First-principles data

Crystal & Symmetry & Theory & Result \\
\hline
AuInSn & P42/mmc & r²SCAN & mean Bader effective charge Q$_B$ of Au -1.04 e; mean Bader effective charge Q$_B$ of In 0.57 e; mean Bader effective charge Q$_B$ of Sn 0.47 e \\
PtRhRuV & Pmmm & r²SCAN & mean Bader effective charge Q$_B$ of V 1.31 e; mean Bader effective charge Q$_B$ of Ru -0.14 e; mean Bader effective charge Q$_B$ of Rh -0.34 e; mean Bader effective charge Q$_B$ of Pt -0.84 e \\
Sc8CTe3Se3 & R-3m & r²SCAN & mean Bader effective charge Q$_B$ of Sc 1.52 e; mean Bader effective charge Q$_B$ of C -2.60 e; mean Bader effective charge Q$_B$ of Te -1.48 e; mean Bader effective charge Q$_B$ of Se -1.69 e \\
BrClZn & Cmc2$_1$ & r²SCAN+rVV10 & mean Bader effective charge Q$_B$ of Zn 1.11 e; mean Bader effective charge Q$_B$ of Br -0.50 e; mean Bader effective charge Q$_B$ of Cl -0.60 e \\
BiPd$_{14}$Y & P4/mmm & r²SCAN & mean Bader effective charge Q$_B$ of Y 1.73 e; mean Bader effective charge Q$_B$ of Pd -0.17 e; mean Bader effective charge Q$_B$ of Bi 0.70 e \\
Nb2IrTe6 & C2/m & r²SCAN+rVV10 & mean Bader effective charge Q$_B$ of Ir -0.37 e; mean Bader effective charge Q$_B$ of Nb 1.09 e; mean Bader effective charge Q$_B$ of Te -0.30 e \\
Ba$_2$Rh$_2$Si & C2/c & r²SCAN & mean Bader effective charge Q$_B$ of Ba 1.11 e; mean Bader effective charge Q$_B$ of Rh -1.23 e; mean Bader effective charge Q$_B$ of Si 0.24 e \\
AuNi$_2$Pt$_6$ & C2/m & r²SCAN & mean Bader effective charge Q$_B$ of Ni 0.53 e; mean Bader effective charge Q$_B$ of Pt -0.16 e; mean Bader effective charge Q$_B$ of Au -0.08 e \\
Br$_3$CTh$_2$ & C2/m & r²SCAN+rVV10 & mean Bader effective charge Q$_B$ of Th 2.07 e; mean Bader effective charge Q$_B$ of C -2.00 e; mean Bader effective charge Q$_B$ of Br -0.71 e \\
Ni$_3$Sc$_2$Sr & P4/mmm & r²SCAN & mean Bader effective charge Q$_B$ of Sr 1.15 e; mean Bader effective charge Q$_B$ of Sc 1.47 e; mean Bader effective charge Q$_B$ of Ni -1.36 e \\
willemite (O$_4$SiZn$_2$) & - & r²SCAN & mean Bader effective charge Q$_B$ of Zn 1.37 e; mean Bader effective charge Q$_B$ of Si 3.32 e; mean Bader effective charge Q$_B$ of O -1.51 e \\
Rb2NaRuF6 & Fm-3m & r²SCAN & mean Bader effective charge Q$_B$ of Rb 0.91 e; mean Bader effective charge Q$_B$ of Na 0.91 e; mean Bader effective charge Q$_B$ of Ru 1.77 e; mean Bader effective charge Q$_B$ of F -0.75 e \\
HgPSb & P3m1 & r²SCAN+rVV10 & mean Bader effective charge Q$_B$ of Hg -0.01 e; mean Bader effective charge Q$_B$ of Sb 0.56 e; mean Bader effective charge Q$_B$ of P -0.55 e \\
MgNiY & C2/m & r²SCAN & mean Bader effective charge Q$_B$ of Y 1.44 e; mean Bader effective charge Q$_B$ of Mg 0.97 e; mean Bader effective charge Q$_B$ of Ni -2.36 e \\
CoGa$_2$Ir$_2$MnV$_2$ & P$\bar{4}$m2 & r²SCAN & mean Bader effective charge Q$_B$ of V 1.12 e; mean Bader effective charge Q$_B$ of Mn 0.35 e; mean Bader effective charge Q$_B$ of Co -0.08 e; mean Bader effective charge Q$_B$ of Ir -1.62 e; mean Bader effective charge Q$_B$ of Ga 0.36 e \\
Al$_4$Ca$_3$Pd$_4$ & Immm & r²SCAN & mean Bader effective charge Q$_B$ of Ca 1.37 e; mean Bader effective charge Q$_B$ of Pd -2.25 e; mean Bader effective charge Q$_B$ of Al 1.22 e \\
FeGa$_2$Y$_8$ & C2/m & r²SCAN & mean Bader effective charge Q$_B$ of Y 1.00 e; mean Bader effective charge Q$_B$ of Fe -2.84 e; mean Bader effective charge Q$_B$ of Ga -2.51 e \\
BaF$_6$Hg$_2$ & P$\bar{3}$1m & r²SCAN & mean Bader effective charge Q$_B$ of Ba 1.76 e; mean Bader effective charge Q$_B$ of Hg 1.32 e; mean Bader effective charge Q$_B$ of F -0.73 e \\
C$_{10}$H$_{16}$O$_3$ & P2$_1$ & r²SCAN+rVV10 & mean Bader effective charge Q$_B$ of C 0.29 e; mean Bader effective charge Q$_B$ of H 0.04 e; mean Bader effective charge Q$_B$ of O -1.20 e \\
Zr2Rh & I4/mmm & r²SCAN & mean Bader effective charge Q$_B$ of Rh -1.67 e \\
CsS$_3$TmZn & Cmcm & r²SCAN+rVV10 & mean Bader effective charge Q$_B$ of Cs 0.83 e; mean Bader effective charge Q$_B$ of Tm 1.98 e; mean Bader effective charge Q$_B$ of Zn 0.86 e; mean Bader effective charge Q$_B$ of S -1.22 e \\
Y8Bi3Te4Se & R-3m & r²SCAN+rVV10 & mean Bader effective charge Q$_B$ of Y 1.67 e; mean Bader effective charge Q$_B$ of Bi -1.79 e; mean Bader effective charge Q$_B$ of Te -1.56 e; mean Bader effective charge Q$_B$ of Se -1.74 e \\
GaS$_5$Y$_5$ & C2/m & r²SCAN & mean Bader effective charge Q$_B$ of Y 1.86 e; mean Bader effective charge Q$_B$ of Ga -2.03 e; mean Bader effective charge Q$_B$ of S -1.45 e \\
Ge$_3$Ni$_4$Si & P2$_1$/m & r²SCAN & mean Bader effective charge Q$_B$ of Ni -0.24 e; mean Bader effective charge Q$_B$ of Ge 0.17 e; mean Bader effective charge Q$_B$ of Si 0.46 e \\